CsTl2U3Se8 [No. 8]
functional: r2SCAN+rVV10
energy above hull (E_hull): 76 meV/atom
cohesive energy per atom: 4.45 eV per atom
DOS at the Fermi level: 0.11 per eV per atom
unrenormalised electronic heat capacity coefficient: 3.6 mJ/(mol K²)
D_calc: 6.26 g/cm^3
ΔEf with SOC: -1.217 eV per atom

Ni2PdSb [No. 59]
functional: r2SCAN
energy above hull (E_hull): 76 meV/atom
cohesive energy per atom: 4.15 eV per atom
DOS at the Fermi level: 0.63 per eV per atom
unrenormalised electronic heat capacity coefficient: 5.96 mJ/(mol K²)
D_calc: 10.39 g/cm^3
ΔEf with SOC: -0.153 eV per atom

iron monoboride (FeB) [No. 187]
functional: PBEsol+DMFT
coefficient of the T-linear term in the electronic heat capacity: 2.684 mJ/(mol K²)
observed: FeB (Pnma): Sommerfeld coefficient = 10.33 mJ/(mol K²)

shandite-type Pd3Tl2S2
functional: r2SCAN
heat capacity at constant volume (50 K): 81.2 J/(mol K)
heat capacity at constant volume (100 K): 123.9 J/(mol K)
heat capacity at constant volume (200 K): 155.4 J/(mol K)
heat capacity at constant volume (298 K): 165.2 J/(mol K)
heat capacity at constant volume (600 K): 172.2 J/(mol K)
heat capacity at constant volume (1000 K): 173.6 J/(mol K)